Calculated properties

We ran r²SCAN with HSE06 band edges on a Ta2B/diamond(111) stack (remark: this method failed its lab check) and found that its barrier height Φ_Bn is 4.11 eV and its barrier height Φ_Bp is 1.19 eV. When a GdB2/GaN(10-10) stack is calculated with r²SCAN with HSE06 band edges (remark: this method failed its lab check; 4f levels left out), the barrier height Φ_Bn is 0.85 eV and the barrier height Φ_Bp is 2.30 eV.